We ran DFT-PBE on defect chalcopyrite HgGa2Se4 in I-4 and found that its unit cell volume is 381.7 Å³ and its number of atoms in the cell is 14.
We ran MACE-MPA-0 (machine-learned potential) on Ba2PtNiSb2 in P-6m2 and found that its volume of the unit cell is 176.4 Å³ and its number of formula units Z is 1.
We ran PET-OMat-S (machine-learned potential) on HfVN2 in Pmmn and found that its conventional cell volume (8 atoms) is 81.24 Å³.
When tetragonal U₃Si is calculated with revTPSS, the unit cell volume (Z = 4) is 293.9 Å³.
We ran DFT-r2SCAN on Zr₂Co₃Ru in R3̄m, #166 and found that its unit cell volume (hexagonal axes) is 264.1 Å³, its number of atoms in the cell is 18 and its volume per atom is 14.67 Å³.
We ran DFT-r2SCAN on KSr₂PCl₂ in P3̄m1, #164 and found that its volume of the unit cell (6 atoms) is 182.5 Å³.
We ran PET-OMat-S (machine-learned potential) on Nb₅MnRh₄ in P4/mmm, #123 and found that its cell volume is 157.6 Å³, its number of atoms in the cell is 10 and its volume per atom is 15.76 Å³.
When InAl₂As₃ in P3m1, #156 is calculated with DFT-PBEsol, the unit cell volume (Z = 1) is 147.6 Å³ and the volume per atom is 24.59 Å³.
When RbLiGeF₆ in P312, #149 is calculated with DFT-r2SCAN, the unit cell volume (Z = 1) is 138.7 Å³ and the volume per atom is 15.41 Å³.
We ran DFT-PBEsol on SiO₂ in C2/c, #15 and found that its volume of the conventional unit cell is 311.9 Å³ and its number of formula units Z is 8.
When MgLu₂SiO₆ in R3̄, #148 is calculated with DFT-r2SCAN, the unit cell volume (hexagonal axes, 30 atoms) is 302.4 Å³ and the volume per atom is 10.08 Å³.
We ran PET-MAD-S 1.6 (machine-learned potential) on CsCaTlF₄ in I4mm, #107 and found that its volume of the conventional unit cell (14 atoms) is 285.1 Å³.